DFT results

compound; symmetry; theory; unit-cell volume (9 atoms) [Å³]
Mg3Y3PtCu2; P-62m; DFT (PBEsol); 187.4